At the r²SCAN level, alpha-Zr2O(PO4)2 in C2/m, monoclinic shows a shortest P–O bond length of 1.51 angstrom and a shortest Zr–O bond length of 2.01 angstrom. At the r²SCAN level, Y3Mg2Ir3Zn in Amm2, orthorhombic shows a shortest Ir–Zn bond length of 2.62 angstrom, a shortest Mg–Ir bond length of 2.68 angstrom and a shortest Y–Ir bond length of 2.88 angstrom. According to r²SCAN, ScTiRuO6 in P-31c has a shortest Ru–O bond length of 1.95 angstrom, a shortest Ti–O bond length of 1.95 angstrom and a shortest Sc–O bond length of 2.13 angstrom. At the r²SCAN level, Y4RuIr3 in I4/mmm shows a shortest Y–Ir bond length of 2.95 angstrom and a shortest Y–Ru bond length of 2.95 angstrom. According to r²SCAN, Ni4ZnIn in C2/m has a Ni–Ni nearest-neighbor distance of 2.45 angstrom, a shortest Ni–Zn bond length of 2.53 angstrom and a shortest Ni–In bond length of 2.61 angstrom. According to r²SCAN, V2Rh5Ir in Amm2, orthorhombic has a shortest V–Ir bond length of 2.64 angstrom and a shortest V–Rh bond length of 2.64 angstrom. According to r²SCAN, ZrCo3Si2 in C2/m, monoclinic has a shortest Co–Si bond length of 2.19 angstrom, a shortest Zr–Co bond length of 2.77 angstrom and a shortest Zr–Si bond length of 2.78 angstrom. At the r²SCAN+U level, NdNiO3 in Pnma, orthorhombic shows a shortest Ni–O bond length of 1.95 angstrom and a shortest Nd–O bond length of 2.37 angstrom. According to r²SCAN, Ca3PdZn8 in R-3m, rhombohedral has a Zn–Zn nearest-neighbor distance of 2.62 angstrom, a shortest Pd–Zn bond length of 2.70 angstrom and a shortest Ca–Zn bond length of 3.11 angstrom. According to r²SCAN, ScTaGe in I4/mmm has a Ta–Ta nearest-neighbor distance of 2.76 angstrom, a shortest Ta–Ge bond length of 2.79 angstrom and a shortest Sc–Ge bond length of 2.82 angstrom. At the r²SCAN level, Sr2Pt4ZnGe3 in P-4m2, tetragonal shows a shortest Pt–Ge bond length of 2.50 angstrom, a shortest Pt–Zn bond length of 2.55 angstrom and a shortest Sr–Zn bond length of 3.33 angstrom. At the r²SCAN level, RaAl2Sn2 in I4/mmm shows a shortest Al–Sn bond length of 2.80 angstrom and a shortest Ra–Sn bond length of 3.76 angstrom. According to r²SCAN, LiSrRhH6 in F-43m, cubic has a shortest Rh–H bond length of 1.65 angstrom, a shortest Li–H bond length of 2.58 angstrom and a shortest Sr–H bond length of 2.58 angstrom. According to r²SCAN+rVV10, La12Mn3Al4Se28 in P1, triclinic has a shortest Al–Se bond length of 2.34 angstrom, a shortest Mn–Se bond length of 2.51 angstrom and a shortest La–Se bond length of 2.96 angstrom. According to r²SCAN+U, NaMn2VF8 in Cmmm, orthorhombic has a shortest V–F bond length of 1.92 angstrom, a shortest Mn–F bond length of 2.08 angstrom and a shortest Na–F bond length of 2.16 angstrom. According to r²SCAN+rVV10, CuV2Te4 in Fd-3m, cubic has a shortest Cu–Te bond length of 2.51 angstrom and a shortest V–Te bond length of 2.74 angstrom.